Q: What does optB86b-vdW give for zinc-blende indium phosphide (+4.5% [001]/[110] shear strain)?
A: The calculated band gap is 0.31 eV.
Experiment gives unstrained InP (cubic (-43m), F-43m) a band gap of 1.35 eV.

Task: estimate the DFT-HSE06 result for α-tantalum (under uniaxial strain of +2.4% in the [111] direction).
Answer: calculated band gap 0.00 eV
Experimentally, unstrained Ta (Im-3m) has a band gap of 0 eV (a metal, no gap).

Q: What does DFT-HSE06 give for orthorhombic Ho2Ba3P4S16 (Pbcn) (remark: 4f levels left out)?
A: The calculated band gap is 3.46 eV.

Q: What does r²SCAN+D3(BJ) give for C10H8Cl2F2N2Pt (P-1) (at 0.5 GPa)?
A: The calculated band gap is 2.59 eV.